1. L10 CoPt: MEAM (force field) conventional cell volume (Z = 1) 27.01 Å³
2. Ta₂CoCu (P4/mmm): PET-OMat-S (machine-learned potential) conventional cell volume 58.54 Å³, number of atoms in the cell 4
3. TiAgZn2 (Fm-3m): DFT-r2SCAN conventional cell volume 242.5 Å³, number of atoms in the cell 16
4. Mg2Rh4ZnSi (P4/mmm): DFT-r2SCAN conventional cell volume (8 atoms) 108.0 Å³